DFT results

r2SCAN+rVV10 gives monoclinic C6H2Cl4 in P21/c, monoclinic a nearest neighbours (C–H) of 1.08 Å, a nearest neighbours (C–C) of 1.38 Å and a nearest neighbours (C–Cl) of 1.71 Å.
r²SCAN gives monoclinic NaIn(PO4)F in C2/c, monoclinic a nearest neighbours (P–O) of 1.54 Å, a nearest neighbours (In–F) of 2.09 Å and a nearest neighbours (Na–F) of 2.16 Å.
r²SCAN predicts that orthorhombic TmSc2Cu in Pnma, orthorhombic has a nearest neighbours (Sc–Cu) of 2.63 Å and a nearest neighbours (Tm–Cu) of 2.70 Å.
r2SCAN+rVV10 gives FrAg3S2 in P-3m1 a nearest neighbours (Ag–S) of 2.38 Å and a nearest neighbours (Fr–S) of 3.67 Å.
r2SCAN+rVV10 gives Cd(C2H6OS)2(SCN)2 in P-1 a nearest neighbours (H–C) of 1.09 Å, a nearest neighbours (N–C) of 1.17 Å, a nearest neighbours (O–S) of 1.53 Å, a nearest neighbours (C–S) of 1.63 Å and a nearest neighbours (N–Cd) of 2.27 Å.
r²SCAN gives monoclinic ZrTi2Ni4As4 in Pm, monoclinic a nearest neighbours (Ni–As) of 2.32 Å, a nearest neighbours (Ti–As) of 2.50 Å and a nearest neighbours (Zr–As) of 2.70 Å.
r²SCAN predicts that Ba7Sr5W4N16 in P21 has a nearest neighbours (W–N) of 1.87 Å, a nearest neighbours (Sr–N) of 2.54 Å and a nearest neighbours (Ba–N) of 2.68 Å.
r²SCAN gives delafossite CuTaN2 in R-3m, rhombohedral a nearest neighbours (Cu–N) of 1.85 Å and a nearest neighbours (Ta–N) of 2.10 Å.
r2SCAN+rVV10 gives monoclinic Tl3La2ScTe6 in C2/m, monoclinic a nearest neighbours (Sc–Te) of 2.98 Å, a nearest neighbours (La–Te) of 3.20 Å and a nearest neighbours (Tl–Te) of 3.40 Å.
r²SCAN gives orthorhombic Ta4W3Ir in Pmmm, orthorhombic a nearest neighbours (Ta–W) of 2.75 Å and a nearest neighbours (Ta–Ir) of 2.78 Å.
r2SCAN+U predicts that rhombohedral ZnMoO2 in R-3m, rhombohedral has a nearest neighbours (Zn–O) of 2.00 Å and a nearest neighbours (Mo–O) of 2.13 Å.
r²SCAN gives YCd3 in Cmcm a nearest neighbours (Cd–Cd) of 2.99 Å and a nearest neighbours (Y–Cd) of 3.18 Å.
r2SCAN+rVV10 gives orthorhombic La5PdTe2 in Pbam, orthorhombic a nearest neighbours (La–Pd) of 2.87 Å and a nearest neighbours (La–Te) of 3.32 Å.
r²SCAN gives tetragonal Zn2Ga2Sn in I4/mmm, tetragonal a nearest neighbours (Zn–Zn) of 2.44 Å, a nearest neighbours (Zn–Ga) of 2.63 Å and a nearest neighbours (Zn–Sn) of 3.09 Å.
r²SCAN predicts that cubic Cu3Pt4O12 in Im-3, cubic has a nearest neighbours (Cu–O) of 1.86 Å and a nearest neighbours (Pt–O) of 2.01 Å.
r2SCAN+rVV10 gives tetragonal Cs7O2Br3 in I4/mmm, tetragonal a nearest neighbours (Cs–O) of 2.69 Å and a nearest neighbours (Cs–Br) of 3.74 Å.
r2SCAN+U predicts that K3Np(PO4)2 in P21/m has a nearest neighbours (P–O) of 1.52 Å, a nearest neighbours (Np–O) of 2.37 Å and a nearest neighbours (K–O) of 2.67 Å.
r²SCAN gives orthorhombic Cu2PdGe in Fmmm, orthorhombic a nearest neighbours (Cu–Ge) of 2.50 Å, a nearest neighbours (Pd–Ge) of 2.55 Å and a nearest neighbours (Cu–Cu) of 2.60 Å.
r²SCAN gives tetragonal MgRhGe4 in I4/mcm, tetragonal a nearest neighbours (Ge–Ge) of 2.57 Å, a nearest neighbours (Rh–Ge) of 2.62 Å and a nearest neighbours (Mg–Rh) of 2.78 Å.
r²SCAN predicts that orthorhombic Pb2CuPuS5 in Cmc21, orthorhombic has a nearest neighbours (Cu–S) of 2.27 Å, a nearest neighbours (Pu–S) of 2.66 Å and a nearest neighbours (Pb–S) of 2.91 Å.
r2SCAN+rVV10 predicts that monoclinic C17H19ClN2O3 in C2, monoclinic has a nearest neighbours (H–O) of 0.98 Å, a nearest neighbours (C–H) of 1.08 Å, a nearest neighbours (C–N) of 1.34 Å, a nearest neighbours (C–C) of 1.35 Å, a nearest neighbours (C–O) of 1.35 Å and a nearest neighbours (H–Cl) of 2.13 Å.
r2SCAN+rVV10 gives LiInTeSe in Cc a nearest neighbours (Li–Se) of 2.53 Å, a nearest neighbours (In–Se) of 2.61 Å and a nearest neighbours (Li–Te) of 2.75 Å.
r²SCAN gives InHf3F15 in R-3c a nearest neighbours (Hf–F) of 2.08 Å and a nearest neighbours (In–F) of 2.08 Å.
r²SCAN gives monoclinic ScNiZn4 in C2/m, monoclinic a nearest neighbours (Ni–Zn) of 2.44 Å and a nearest neighbours (Sc–Ni) of 2.63 Å.